Simulation summary

Compound; Symmetry; Functional; Dimensionless Fröhlich coupling strength for electrons; Conduction-band polaron binding energy [meV]; Hole Fröhlich parameter αh; Polaron binding energy for holes [meV]; Hole polaron effective mass [m_0]; Mean LO phonon frequency ωLO [meV]
K₂SnO₂; P2₁2₁2₁, orthorhombic; r2SCAN meta-GGA; 4.29; 157; 4.93; 182; 7.6; 34